Nb3Mn3ZnSi2 in P-62m / r²SCAN / unit-cell volume 134.5 Å³ / number of formula units Z 1 / volume per atom 14.94 Å³
Ti3Mo3Si5 in No. 8 / GGA-PBE / conventional cell volume (Z = 2) 336.1 Å³
Cs2(NH2)I in No. 52 / HSE06 / unit-cell volume (Z = 4) 803.5 Å³
Al5N2As3 in No. 119 / GGA-PBEsol / unit cell volume 334.9 Å³ / number of formula units Z 2 / volume per atom 16.74 Å³
SrAl2O4 in No. 5 / r²SCAN / unit cell volume (Z = 4) 403.2 Å³ / volume per atom 14.40 Å³
Cs2AuF in R-3m / SevenNet-l3i5 (machine-learned potential) / unit cell volume (hexagonal axes) 467.6 Å³ / number of formula units Z 3
NbVN2 in No. 51 / MACE-MPA-0 (machine-learned potential) / unit cell volume 78.10 Å³ / number of formula units Z 2 / volume per atom 9.762 Å³
CeAu2P2 in I4/mmm / PET-OMat-S (machine-learned potential) / unit cell volume (10 atoms) 192.2 Å³
Zr5Ru4In in No. 123 / GGA-PBEsol / volume of the unit cell 178.2 Å³ / number of atoms in the cell 10
VRuIrPt in No. 47 / vdW-DF2 / unit cell volume (Z = 1) 61.23 Å³
VMoN2 in Pnnm / r²SCAN / unit-cell volume 74.48 Å³ / number of atoms in the cell 8
ScCo2Zn in No. 63 / r²SCAN / volume of the unit cell 220.3 Å³ / number of atoms in the cell 16 / volume per atom 13.77 Å³
CaPtCu4 in No. 187 / r²SCAN / conventional cell volume (Z = 1) 92.17 Å³
HfSnSe2Te2 in No. 156 / rev-vdW-DF2 / volume of the unit cell (Z = 2) 340.0 Å³
Ag2HgGeSe4 in I-4 / r²SCAN / volume of the conventional unit cell 426.2 Å³ / number of formula units Z 2
Ta2W3Ti4 in No. 164 / r²SCAN / conventional cell volume (Z = 1) 148.9 Å³
cubic SrSi2 / GGA-PBE / cell volume V 282.1 Å³ / number of formula units Z 4
BaAu2Sb2 in No. 11 / LDA / unit cell volume 256.2 Å³ / number of atoms in the cell 10
FeNi6Sb in No. 187 / r²SCAN / cell volume 93.92 Å³ / number of formula units Z 1
Ba2CeYTi2N6 in No. 9 / r²SCAN / cell volume V 805.4 Å³ / number of atoms in the cell 48
MgYPt4 in F-43m / mBEEF / unit-cell volume (Z = 4) 414.7 Å³ / volume per atom 17.28 Å³
BaPbPI in No. 25 / PW91 / unit cell volume 194.7 Å³ / number of atoms in the cell 4 / volume per atom 48.68 Å³
AsNbO4 in No. 2 / r2SCAN+D3(BJ)-ATM / volume of the conventional unit cell 325.0 Å³ / number of formula units Z 4 / volume per atom 13.54 Å³
Ho2ScHfB8 in P6/mmm / GGA-PBEsol / volume of the unit cell 127.7 Å³ / number of atoms in the cell 12 / volume per atom 10.64 Å³